DFT results

tetragonal At4 Cl1 Na5 (space group I4/mmm, #139) | r2SCAN shifted to the HSE06 gap+SOC | refractive index at long wavelengths: 1.95 | electronic permittivity: 3.80 | refractive index at 589 nm: 2.05 | birefringence at long wavelengths: 0.008 | birefringence at 589 nm: 0.012 | onset of direct absorption at 1 per μm: 2.75 eV